Calculated properties

compound; space group; case; functional; result
cesium gold chloride (CsAuCl3); P4/mbm; spin polarisation off; r2SCAN+rVV10; "D_calc 4.34 g cm⁻³; energy of cohesion 2.94 eV/atom"
sodium manganese selenide (Na2MnSe3); C2/m; -; r2SCAN meta-GGA; "D_calc 4.26 g cm⁻³; energy relative to the most stable decomposition products 13 meV per atom; energy of cohesion 3.15 eV/atom"